First-principles data

| Compound | Space group | System | Theory | Remark | Energy of substitution [eV] |
|---|---|---|---|---|---|
| cassiterite (O2Sn) | - | As_Sn center, 1 in 8 | r²SCAN | - | 3.24 |
| Al6IrSi2 | No. 157 | Ag_Ir center, 1 in 6 | r²SCAN | - | 3.41 |
| Hf2Zn | No. 139 | Ti_Hf center, 1 in 18 | r²SCAN | - | 0.16 |
| Ca3MoO6 | No. 148 | Ta_Mo center (site 2 of 2), 1 in 4 | HSE | - | -1.06 |
| AuCoSn6 | No. 148 | Fe_Co center, 1 in 4 | r²SCAN | - | 0.69 |
| CCoLa | No. 131 | Gd_La center, 1 in 8 | MACE-MPA-0 (machine-learned potential) | - | -0.30 |
| RuSn2 | I4/mcm | In substituting for Sn, 1 in 16 | PET-OMAD-S (machine-learned potential) | - | 0.29 |
| SiN2 | Pa-3 | V substituting for Si, 1 in 16 | r²SCAN+rVV10 | doubtful: it includes the strain energy of another functional's geometry | 2.52 |